Calculated properties

Task: estimate the r²SCAN+rVV10 result for monoclinic Cs$_2$SnS$_3$ (C2/m, monoclinic).
Answer: isochoric heat capacity C$_V$ at T = 50 K 73.8 J/(mol K), isochoric heat capacity C$_V$ at T = 100 K 106.8 J/(mol K), isochoric heat capacity C$_V$ at T = 200 K 132.6 J/(mol K), isochoric heat capacity C$_V$ at T = 298 K 141.0 J/(mol K), isochoric heat capacity C$_V$ at T = 600 K 147.6 J/(mol K) and isochoric heat capacity C$_V$ at T = 1000 K 148.8 J/(mol K)

Q: What does r2SCAN give for monoclinic Pt$_2$TiAl (C2/m, monoclinic)?
A: The hull distance is 40 meV/atom, the E$_{coh}$ is 5.93 eV per atom, the D(E$_F$) is 0.35 per eV per atom, the bare linear specific-heat coefficient γ$_b$ is 3.28 mJ/(mol K²), the density is 12.88 g/cm^3 and the E$_{form}$ (SOC) is -0.996 eV per atom.